{"compound": "magnesium hafnium oxide Mg2HfO4", "space_group": "C2/m, No. 12", "system": "-2.25% biaxial strain parallel to (100)", "method": "HSE06+BSE", "binding energy of the lowest direct exciton [eV]": 0.585, "energy of the lowest bright exciton [eV]": 5.089, "refractive index at 589 nm with excitons": 1.893}
{"compound": "C14H30O22S2Zn", "space_group": "P-1, No. 2", "method": "r2SCAN+rVV10", "electron effective mass [electron masses]": 7.60}
{"compound": "intermetallic LaNiZn", "space_group": "P-62m, No. 189", "method": "r²SCAN", "shear modulus [GPa]": 23.4, "Young's modulus [GPa]": 63.5, "Poisson ratio": 0.36, "density [g/cm³]": 7.38, "hydrostatic bulk modulus [GPa]": 72.9, "universal anisotropy index": 0.74}
{"compound": "Y2Pt5Cu2Zn", "space_group": "P4/mbm", "method": "r²SCAN", "colour CIELAB (L*)": 82, "colour CIELAB (a*)": -2, "colour CIELAB (b*)": 4, "colour CIELAB (C*)": 4}
{"compound": "hexagonal SrAg5(10-10) deposited on tetragonal AlInP2(001) [zincblende (100)], fit 2", "method": "r2SCAN+rVV10", "remark": "this method failed a lab check: work of separation", "work of separation [J/m²]": 1.44}
{"compound": "amorphous 34.5SiO2·14.9Ga2O3·28.7ZnO·21.8WO3", "method": "r2SCAN+rVV10", "remark": "a learned potential made the glass", "harmonic heat capacity (500 K) [J/(g K)]": 0.557, "harmonic heat capacity (600 K) [J/(g K)]": 0.583}
{"compound": "intermetallic YRh4ZnGa2", "space_group": "P4/mmm, No. 123", "method": "r²SCAN", "states at the Fermi level [per eV per atom]": 0.19}
{"compound": "L12 FePd3", "space_group": "Pm-3m, No. 221", "system": "neutral Fe vacancy defect (Vac_{Fe}), in the iron-rich limit", "method": "r²SCAN", "unrelaxed formation energy [eV]": 1.62, "change of net moment [μB]": -3.6}